When calcite-type MnCO3 is calculated with r²SCAN+U, the mean on site force constant (Mn) is 129 N/m, the mean on site force constant (C) is 892 N/m and the mean on site force constant (O) is 393 N/m.
We ran r²SCAN+rVV10 on ordered K2CuSb0.5As0.5 (Amm2, orthorhombic) and found that its mean on site force constant (K) is 27 N/m, its mean on site force constant (Cu) is 80 N/m, its mean on site force constant (Sb) is 96 N/m and its mean on site force constant (As) is 105 N/m.
We ran r²SCAN+rVV10 on SrSb2O4 (C2/m, monoclinic) and found that its mean on site force constant (Sr) is 118 N/m, its mean on site force constant (Sb) is 317 N/m and its mean on site force constant (O) is 183 N/m.
When Ag2Cr2SbS6 (C2/m) is calculated with r2SCAN meta-GGA, the mean on site force constant (Ag) is 82 N/m, the mean on site force constant (Cr) is 199 N/m, the mean on site force constant (Sb) is 160 N/m and the mean on site force constant (S) is 140 N/m.
We ran r²SCAN+U on BaMg4Mn6O15 (Im-3m) and found that its mean on site force constant (Ba) is 31 N/m, its mean on site force constant (Mg) is 182 N/m, its mean on site force constant (Mn) is 370 N/m and its mean on site force constant (O) is 182 N/m.
When C5H5Cs (Pnma) is calculated with r²SCAN+rVV10, the mean on site force constant (Cs) is 41 N/m, the mean on site force constant (C) is 737 N/m and the mean on site force constant (H) is 221 N/m.
When maricite-type NaFePO4 is calculated with r²SCAN+U, the mean on site force constant (Na) is 57 N/m, the mean on site force constant (Fe) is 157 N/m, the mean on site force constant (P) is 1011 N/m and the mean on site force constant (O) is 329 N/m.
When RbNiCl3 (rubidium nickel chloride) (P63/mmc, hexagonal) is calculated with r²SCAN+U, the mean on site force constant (Rb) is 17 N/m, the mean on site force constant (Ni) is 118 N/m and the mean on site force constant (Cl) is 66 N/m.
When Pr2(C2O4)(HPO3)2·4H2O (P-1, triclinic) is calculated with r2SCAN meta-GGA, the mean on site force constant (Pr) is 235 N/m, the mean on site force constant (H) is 249 N/m, the mean on site force constant (C) is 886 N/m, the mean on site force constant (P) is 979 N/m and the mean on site force constant (O) is 426 N/m.
When MgGaMoO4 (Imma) is calculated with r²SCAN+U, the mean on site force constant (Mg) is 177 N/m, the mean on site force constant (Ga) is 323 N/m, the mean on site force constant (Mo) is 400 N/m and the mean on site force constant (O) is 230 N/m.
When the Nb-Ni-Ga compound NbNiGa (F-43m, cubic) is calculated with r2SCAN meta-GGA, the mean on site force constant (Nb) is 225 N/m, the mean on site force constant (Ni) is 201 N/m and the mean on site force constant (Ga) is 158 N/m.
We ran r2SCAN meta-GGA on BiAlRuO6 (P42nm) and found that its mean on site force constant (Bi) is 388 N/m, its mean on site force constant (Al) is 231 N/m, its mean on site force constant (Ru) is 552 N/m and its mean on site force constant (O) is 223 N/m.
We ran r²SCAN+rVV10 on Ba2Sr2Bi2O (barium strontium bismuth oxide) (I4/mmm, tetragonal) and found that its mean on site force constant (Ba) is 52 N/m, its mean on site force constant (Sr) is 79 N/m, its mean on site force constant (Bi) is 63 N/m and its mean on site force constant (O) is 65 N/m.
We ran r2SCAN meta-GGA on CrMnAs (chromium manganese arsenide) (P4/nmm, tetragonal) and found that its mean on site force constant (Cr) is 112 N/m, its mean on site force constant (Mn) is 66 N/m and its mean on site force constant (As) is 131 N/m.
When Ba4SbAsO (I4mm, tetragonal) is calculated with r²SCAN+rVV10, the mean on site force constant (Ba) is 62 N/m, the mean on site force constant (Sb) is 54 N/m, the mean on site force constant (As) is 50 N/m and the mean on site force constant (O) is 79 N/m.
We ran r2SCAN meta-GGA on Ca6SnO8 (calcium tin oxide) (Fm-3m, cubic) and found that its mean on site force constant (Ca) is 146 N/m, its mean on site force constant (Sn) is 409 N/m and its mean on site force constant (O) is 146 N/m.
When SrPuO4 (C2/m) is calculated with r2SCAN meta-GGA, the mean on site force constant (Sr) is 137 N/m, the mean on site force constant (Pu) is 525 N/m and the mean on site force constant (O) is 163 N/m.
When CdBeSe2 (cadmium beryllium selenide) (Cm, monoclinic) is calculated with r2SCAN meta-GGA, the mean on site force constant (Cd) is 98 N/m, the mean on site force constant (Be) is 99 N/m and the mean on site force constant (Se) is 136 N/m.
When hexagonal La2O3 (P-3m1) is calculated with r2SCAN meta-GGA, the mean on site force constant (La) is 202 N/m and the mean on site force constant (O) is 116 N/m.
When Rb2Ni3S4 (Fmmm) is calculated with r2SCAN meta-GGA, the mean on site force constant (Rb) is 28 N/m, the mean on site force constant (Ni) is 186 N/m and the mean on site force constant (S) is 145 N/m.
When BaHf2O5 (barium hafnium oxide) (C2/m, monoclinic) is calculated with r2SCAN meta-GGA, the mean on site force constant (Ba) is 91 N/m, the mean on site force constant (Hf) is 411 N/m and the mean on site force constant (O) is 196 N/m.
We ran r²SCAN+rVV10 on BaLaAgSe2S (Cmcm) and found that its mean on site force constant (Ag) is 62 N/m, its mean on site force constant (Ba) is 58 N/m, its mean on site force constant (La) is 120 N/m, its mean on site force constant (Se) is 80 N/m and its mean on site force constant (S) is 96 N/m.
We ran r2SCAN meta-GGA on Tb2SiO4Se (Pbcm, orthorhombic) and found that its mean on site force constant (Tb) is 187 N/m, its mean on site force constant (Si) is 726 N/m, its mean on site force constant (O) is 282 N/m and its mean on site force constant (Se) is 102 N/m.
We ran r2SCAN meta-GGA on the Ba-Zn compound BaZn2 (C2/c, monoclinic) and found that its mean on site force constant (Ba) is 53 N/m and its mean on site force constant (Zn) is 39 N/m.